Au3Y2La (P4/mmm, No. 123); r²SCAN; states at the Fermi level per eV per atom of its element (La 5d): 1.17; states at the Fermi level per eV per atom of its element (La 4f): 0.12; states at the Fermi level per eV per atom of its element (Y 4d): 0.66; states at the Fermi level per eV per atom of its element (Au 5d): 0.089
CaNiBN (P4/nmm); r²SCAN; states at the Fermi level per eV per atom of its element (Ca 3d): 0.063; states at the Fermi level per eV per atom of its element (Ni 3d): 0.10; states at the Fermi level per eV per atom of its element (B 2p): 0.10; states at the Fermi level per eV per atom of its element (N 2p): 0.085
Sn2Pd5Sr (Immm, No. 71); r²SCAN; states at the Fermi level per eV per atom of its element (Sr 4d): 0.35; states at the Fermi level per eV per atom of its element (Pd 4d): 0.31; states at the Fermi level per eV per atom of its element (Sn 5s): 0.054; states at the Fermi level per eV per atom of its element (Sn 5p): 0.64
Cu4Sr2SbAs3 (P-4m2, No. 115); r²SCAN; states at the Fermi level per eV per atom of its element (Sr 4d): 0.15; states at the Fermi level per eV per atom of its element (Cu 3d): 0.16; states at the Fermi level per eV per atom of its element (Sb 5s): 0.047; states at the Fermi level per eV per atom of its element (Sb 5p): 0.41; states at the Fermi level per eV per atom of its element (As 4s): 0.024; states at the Fermi level per eV per atom of its element (As 4p): 0.42
Sn4In3AgBa2 (P-4m2, No. 115); r²SCAN; states at the Fermi level per eV per atom of its element (Ba 5d): 0.22; states at the Fermi level per eV per atom of its element (Ag 4d): 0.037; states at the Fermi level per eV per atom of its element (In 5s): 0.097; states at the Fermi level per eV per atom of its element (In 5p): 0.19; states at the Fermi level per eV per atom of its element (Sn 5s): 0.065; states at the Fermi level per eV per atom of its element (Sn 5p): 0.34
Zr4Ti2Sn3C3 (C2/c); r²SCAN; states at the Fermi level per eV per atom of its element (Zr 4d): 0.53; states at the Fermi level per eV per atom of its element (Ti 3d): 0.73; states at the Fermi level per eV per atom of its element (Sn 5s): 0.022; states at the Fermi level per eV per atom of its element (Sn 5p): 0.22; states at the Fermi level per eV per atom of its element (C 2p): 0.054
Al5Y4Ba (P4/mmm, No. 123); r²SCAN; states at the Fermi level per eV per atom of its element (Ba 5d): 0.62; states at the Fermi level per eV per atom of its element (Y 4d): 0.49; states at the Fermi level per eV per atom of its element (Al 3p): 0.26
Mg2YSi2 (I4/mmm, No. 139); r²SCAN; states at the Fermi level per eV per atom of its element (Y 4d): 0.76; states at the Fermi level per eV per atom of its element (Si 3p): 0.32
TaRu (P4/mmm); r²SCAN; states at the Fermi level per eV per atom of its element (Ta 5d): 0.95; states at the Fermi level per eV per atom of its element (Ru 4d): 0.70
Al4AuAg3Sr2 (P-4m2, No. 115); r²SCAN; states at the Fermi level per eV per atom of its element (Sr 4d): 0.56; states at the Fermi level per eV per atom of its element (Ag 4d): 0.063; states at the Fermi level per eV per atom of its element (Au 5d): 0.097; states at the Fermi level per eV per atom of its element (Al 3p): 0.59
AuCu4Mn (F-43m, No. 216); r²SCAN; states at the Fermi level per eV per atom of its element (Mn 3d): 0.36; states at the Fermi level per eV per atom of its element (Cu 3d): 0.11; states at the Fermi level per eV per atom of its element (Au 5d): 0.075
In2CoLa6N (P-1, No. 2); r²SCAN; states at the Fermi level per eV per atom of its element (La 5d): 0.58; states at the Fermi level per eV per atom of its element (La 4f): 0.068; states at the Fermi level per eV per atom of its element (Co 3d): 0.14; states at the Fermi level per eV per atom of its element (In 5s): 0.008; states at the Fermi level per eV per atom of its element (In 5p): 0.38; states at the Fermi level per eV per atom of its element (N 2p): 0.15
ScMnLa2S5 (Cmc2_1, No. 36); r²SCAN; states at the Fermi level per eV per atom of its element (La 5d): 0.46; states at the Fermi level per eV per atom of its element (La 4f): 0.21; states at the Fermi level per eV per atom of its element (Mn 3d): 0.72; states at the Fermi level per eV per atom of its element (Sc 3d): 1.35; states at the Fermi level per eV per atom of its element (S 3p): 0.047
Ti3V4Mo2 (C2/m); r²SCAN; states at the Fermi level per eV per atom of its element (Ti 3d): 0.95; states at the Fermi level per eV per atom of its element (V 3d): 1.06; states at the Fermi level per eV per atom of its element (Mo 4d): 0.60
GaPt4La2As3 (P-4m2, No. 115); r²SCAN; states at the Fermi level per eV per atom of its element (As 4p): 0.28
ZrTi2Rh3 (P4/mmm); r²SCAN; states at the Fermi level per eV per atom of its element (Zr 4d): 0.94; states at the Fermi level per eV per atom of its element (Ti 3d): 0.73; states at the Fermi level per eV per atom of its element (Rh 4d): 0.44